DFT results

With r²SCAN + SOC, we obtain for Co5Ni6Pt (Cmmm) a net spin magnetization of 1.27 T. Calculations on Fe3Ge (I4/mmm) with r²SCAN + SOC yield a net spin magnetization of 1.84 T. Experiment gives Fe3Ge (hexagonal, P63/mmc) a saturation moment per atom of 1.5 μB. Calculations on YFe6Co6 (Immm) with r²SCAN + SOC yield a net spin magnetization of 1.87 T. With r²SCAN + SOC, we obtain for CrNi12Ge3 (P4/mmm) a net spin magnetization of 0.12 T. With r²SCAN + SOC, we obtain for NiV5S8 (F-43m) a net spin magnetization of 0.43 T. Calculations on Mn2RhGe (F-43m) with r²SCAN + SOC yield a net spin magnetization of 0.06 T. With r²SCAN + SOC, we obtain for Ti4CrRh3 (P4/mmm) a net spin magnetization of 0.05 T. Calculations on Sc3Zr3FeSb2 (P-62m) with r²SCAN + SOC yield a net spin magnetization of 0.08 T. With r²SCAN + SOC, we obtain for ScFe3Rh4 (P4/mmm) a net spin magnetization of 1.37 T. With r²SCAN + SOC, we obtain for K3Na3MnCl8 (R-3m) a net spin magnetization of 0.15 T. Calculations on CuCr4TiSe8 (F-43m) with r²SCAN + SOC yield a net spin magnetization of 0.52 T. Calculations on Cu3Au-type Ni3Pt with r²SCAN + SOC yield a net spin magnetization of 0.70 T. Experimentally, Ni3Pt (Pm-3m) has a saturation moment per atom of 0.415 μB (Cu3Au type, 0 K, ordered state). Calculations on Ti3VGa2 (P-3m1) with r²SCAN + SOC yield a net spin magnetization of 0.07 T. Calculations on Cu3CoS4 (I-42m) with r²SCAN + SOC yield a net spin magnetization of 0.15 T. Calculations on MgV3O4F4 (Pm) with r²SCAN + SOC yield a net spin magnetization of 0.42 T. With r²SCAN + SOC, we obtain for magnesium thiochromite (P-3m1) a net spin magnetization of 0.57 T. Calculations on Nb2Ni3Si (R-3m) with r²SCAN + SOC yield a net spin magnetization of 0.42 T. Calculations on Ni2Pd9Zn (P4/mmm) with r²SCAN + SOC yield a net spin magnetization of 0.28 T. With r²SCAN + SOC, we obtain for NbCoNiZn (F-43m) a net spin magnetization of 0.45 T. With r²SCAN + SOC, we obtain for Mo3Mn3C (Fd-3m) a net spin magnetization of 0.37 T. Calculations on NaV4O8 (Cm) with r²SCAN + SOC yield a net spin magnetization of 0.40 T. Calculations on Y2CuPdO6 (P2_1/c) with r²SCAN + SOC yield a net spin magnetization of 0.10 T.